[r2SCAN+rVV10 shifted to the HSE06 gap] Rb2NdSmS4 (P2/m): n(589 nm, E ⊥ ab) = 2.18, refractive index along the b axis at 589 nm = 2.31, RI at 589 nm (along a) = 2.31
[r2SCAN] InNpO8Y2 (Cmmm): a-axis hole effective mass = 1.2 m_0, mh* (∥ c) = 3.4 m_0, effective hole mass parallel to b = 15 m_0
[HSE06 with spin-orbit coupling] Ag2CdS2Se2Si (C2): HSE06+SOC band gap = 1.74 eV
[GFN1-xTB (tight binding)] TaW3SSe7 (Cm), neutral Se vacancy (site 6 of 7), 24-atom cell (remark: doubtful: the cells may differ in a second way, such as a distortion that only some of them made, so their differences needn't come from the stated change): near-Fermi-level density of states (DOS, window half-width ≈ 0.4 eV) = 0.262 states/eV per atom
[DD-r2SCANH] sodium yttrium pyrophosphate (P21): computed largest energy gap near the Fermi level = 9.651 eV, computed HOMO-LUMO energy gap ΔEHL = 9.651 eV
[r2SCAN+rVV10 shifted to the HSE06 gap] C8H12ClN3O3S (P21): refractive index (589 nm, 11° from c) = 1.76, refractive index along the b axis at 589 nm = 1.77, n(589 nm) at 14° from the a axis = 1.79
[r2SCAN+U] K4MnO4 (P-1): bulk elastic modulus = 41 GPa
[r2SCAN+rVV10] CuKScSe3 (P21/m): interband imaginary permittivity ε″ at 3 eV = 3.4, interband imaginary permittivity ε″ at 5 eV = 5.7
[r2SCAN] vanadium-gallium (Cmcm): optical dielectric constant (real part, 633 nm) = 4.0, imaginary part of the dielectric constant at a wavelength of 633 nm = 28
[HSE06 + spin-orbit coupling] Ge0.46875Si0.53125/Si0.78125Ge0.125Sn0.09375 heterojunction on a (001) Si substrate: conduction band offset of the second layer with respect to the first layer = -0.147 eV, valence band offset of the first layer with respect to the second layer = -0.034 eV, computed band gap Eg of the first layer = 0.799 eV, computed band gap Eg of the second layer = 0.618 eV
[r2SCAN] greenockite (cadmium sulphide) (remark: signs depend on the cell's orientation): SHG coefficient d33 = 12.9 pm/V, SHG coefficient d31 = -6.69 pm/V
[PET-OMat-S (machine-learned potential)] Co3InSc2 (P63/mmc) (remark: doubtful: it relaxed to a cell whose proportions differ from the given one's by over 8%): cell volume per atom = 15.7 Å³ per atom